Calculated properties

Crystal & Symmetry & System & Method & Result \\
\hline
cubic titanium manganese cobalt germanide (TiMnCoGe) & F-43m & - & r²SCAN & computed minimum direct band gap 0.46 eV \\
tetragonal intermetallic La3YBi2 & P-4m2 & - & r²SCAN+rVV10 & La–Y nearest-neighbor distance 3.32 Å; La–Bi nearest-neighbor distance 3.41 Å \\
orthorhombic CdBeSeTe & Pmm2 & - & PBEsol & minimum optical phonon frequency ω_min at the Γ point (imaginary modes negative) 64.05 cm^-1 \\
Ag2ZnGeTe4 & I-4 & - & MACE-MPA-0 (machine-learned potential) & bulk modulus K 36 GPa \\
orthorhombic IrAsTe & Pmn21 & - & HSE06 & computed bandgap 0.6 eV \\
film of KLaTe2(01-12) on Te2O5(10-1), fit 4 & - & - & r²SCAN+rVV10 & work of separation W_sep 1.60 J/m²; shortest nearest-neighbour distance across the interface 2.18 Å; interfacial dipole -0.971 eV \\
cubic C4H12Br4FeP & F-43m & +2% isotropic strain within the (001) plane & rVV10 & maximum spin magnetic moment on a single atom 3.678 Bohr magnetons; ΔE vs. the undeformed cell 0.663 meV atom⁻¹; mean biaxial stress (tension positive) 0.341 GPa \\
CuBSeS & Cc & S on Se's site, in the growth that favours it most & r²SCAN with HSE06 band edges & ΔEf(q = 0) with the Fermi energy at the VBM -0.04 eV; ΔEf(q = -1) with the Fermi energy at the VBM 2.85 eV; ΔEf(q = -2) with the Fermi energy at the VBM 5.08 eV \\